crystal	symmetry	system	method	result
In3Ga2As4Sb	R3m	at 3 GPa	r2SCAN	change in volume -4.625 %
GeNb2O6	#15	holes in the valence band	r2SCAN + spin-orbit coupling	Seebeck coefficient at 900 K (doping 1e+18 per cm³) 742 μV/K; Seebeck coefficient at 900 K (doping 1e+19 per cm³) 543 μV/K; Seebeck coefficient at 900 K (doping 1e+20 per cm³) 345 μV/K; Seebeck coefficient at 900 K (doping 1e+21 per cm³) 150 μV/K
Sr8MgMn6O20	P1	-	r2SCAN+U shifted to the HSE06 gap	refractive index at long wavelengths 2.11; electronic permittivity 4.46; refractive index at 589 nm 2.21; birefringence at long wavelengths 0.077; birefringence at 589 nm 0.101; Abbe number 12
Ga2In4Sr3	#12	-	r2SCAN	colour CIELAB (L*) 82; colour CIELAB (a*) -1; colour CIELAB (b*) 2; colour CIELAB (C*) 2